Simulation summary

* trigonal Eu2O2Se (P-3m1), -3% uniaxial strain parallel to [11-20]: PBEsol density of states within about 0.2 eV of the Fermi level 1.923 states/eV per atom, spin polarisation near the Fermi level 97.73 %, largest spin moment on one atom 6.127 μB, energy relative to the unstrained cell 5.256 meV/atom, uniaxial stress, positive in tension -3.154 GPa
* tetragonal PtS (P42/m), Cu interstitial (Cu(i)): HSE06 transition level above valence band (+1/0) 1.21 eV, transition level below conduction band (+1/0) 0.04 eV
* hexagonal Fr2OsO3 (P63/mmc): r2SCAN+rVV10 sizes of spin moments (with spin-orbit coupling, Os) 0.67 μB, sizes of spin moments (with spin-orbit coupling, O) 0.19 μB
* tetragonal ordered Cs0.5Rb0.5I (P4/mmm): r2SCAN+rVV10 electron density of states mass 0.29 m_e, effective density of conduction states at 300 K 4e+18 per cm³, distance to the next conduction band 0.17 eV, hole mass 1.0 m_e, hole density of states mass 3.0 m_e, effective density of valence states at 300 K 1.3e+20 per cm³
* tetragonal ZrVCu2Ge4 (P4mm): r2SCAN phonon-limited resistivity at 300 K 34 μΩ cm
* Ba2SrAg (P4mm): PBEsol elastic Debye temperature 136.6 K
* MgSiN2(010) [Pna21]/CaF2(110) [Fm-3m] interface: r2SCAN+rVV10 with HSE06 band edges valence offset (film less substrate) 4.21 eV, conduction offset (film less substrate) 0.31 eV
* monoclinic CsIn(HPO4)2 (P21/c): r2SCAN distance to the next valence band 0.00 eV
* Nb3P (I-4): r2SCAN states at the Fermi level 0.65 per eV per atom
* tetragonal MoNiPdPt (P4mm): r2SCAN resistivity times mean free path along worst axis 11.9 ×10⁻¹⁶ Ω m²
* CaBa4Se3S2 (Cm): sX-LDA theoretical band gap 2.5 eV
* monoclinic Cs2Co3(N3)8 (P21/c): r2SCAN energy of formation 0.3 eV/atom